Simulation summary

At the GGA-PBE level, MoTa2VO8 in Cm (remark: another spin order may be lower) shows a total spin moment per formula unit of 3.00 μB.
According to PBE+U, melilite-type Sr2MnGe2O7 has a total spin moment per formula unit of 0.00 μB.
At the GGA-PBEsol level, NbTa3Co7Cu in P3m1 (remark: another spin order may be lower) shows a total spin moment per formula unit of 2.26 μB.
According to r²SCAN, Co6AlAgCu6 in Pm (remark: another spin order may be lower) has a total spin moment per formula unit of 10.95 μB.
At the GGA-PBEsol level, Mn3AuZn2 in Cmmm (remark: another spin order may be lower) shows a total spin moment per formula unit of 9.71 μB.
According to r2SCAN+U, MnMoF6 in R-3 has a total spin moment per formula unit of 3.00 μB.
According to r2SCAN+rVV10, GaCrSe3 in Cmc2_1 has a total spin moment per formula unit of 0.00 μB.
According to HSE, Cs2InAlF6 in Fm-3m has a total spin moment per formula unit of 0.00 μB.
At the r²SCAN level, Mn6CuGeN2 in P4/mmm (remark: the magnetic order is undecided) shows a total spin moment per formula unit of 0.12 μB.
According to r²SCAN, Fe2Co3Ga in P-3m1 has a total spin moment per formula unit of 10.0 μB.
At the r2SCAN+rVV10 level, zinc-blende cadmium telluride shows a total spin moment per formula unit of 0.00 μB.
At the GGA-PBEsol level, LiNbO3-type manganese metastannate (remark: not the ground state) shows a total spin moment per formula unit of 4.96 μB.
According to r²SCAN, K3Sc(O2)3 in R-3c has a total spin moment per formula unit of 0.00 μB.
According to r2SCAN+rVV10, Th5Sn2As4N4 in R-3m has a total spin moment per formula unit of 0.00 μB.
At the r2SCAN+rVV10 level, La2Co3 in Cmce (remark: other calculations of this phase find no net moment) shows a total spin moment per formula unit of 2.44 μB.
According to r2SCAN+rVV10, monoclinic Na3YCl6 in P21/c has a total spin moment per formula unit of 0.00 μB.
According to HSE, BaLaFeTaO6 in I-4 (remark: another spin order may be lower) has a total spin moment per formula unit of 4.0 μB.
According to GGA-PBEsol, EuIrGe3 in I4mm (remark: in its own antiferromagnetic order) has a total spin moment per formula unit of 0.00 μB.
According to DFT-LDA, Cr2AlTaSe6 in R3 (remark: another spin order may be lower) has a total spin moment per formula unit of 4.32 μB.
At the SOGGA level, BaVNiP2 in I-4m2 shows a total spin moment per formula unit of 0.96 μB.
According to r²SCAN, La2SmAg in I4/mmm (remark: not the ground state) has a total spin moment per formula unit of 7.81 μB.
According to r²SCAN, HgZnTe2 in Pna2_1 has a total spin moment per formula unit of 0.00 μB.
At the WC level, GdLaO2 in C2/m (remark: another spin order may be lower) shows a total spin moment per formula unit of 6.79 μB.
According to r2SCAN+rVV10, CdUO4 (cadmium uranate) in Cmmm has a total spin moment per formula unit of 0.00 μB.
According to r²SCAN, Sc3Hf4Ir4Pt3Sb7 in R3m has a total spin moment per formula unit of 0.00 μB.
According to r²SCAN, LiCu3AlSbO6 in P312 has a total spin moment per formula unit of 0.00 μB.
According to GGA-PBEsol, RhCo6Pt in P-6m2 has a total spin moment per formula unit of 11.17 μB.
At the r2SCAN+U level, CaSnW2O8 in C2 shows a total spin moment per formula unit of 0.00 μB.
According to r²SCAN, Co5Ru11 in P4/mmm (remark: the magnetic order is undecided) has a total spin moment per formula unit of 1.57 μB.
According to r2SCAN+U+rVV10, CrWF7 in C2/c has a total spin moment per formula unit of 0.00 μB.
According to GGA-PBE, BaCo2AsPO8 in R3 (remark: another spin order may be lower) has a total spin moment per formula unit of 6.00 μB.
According to GGA-PBE, TiWAl2Co2 in C222_1 has a total spin moment per formula unit of 0.22 μB.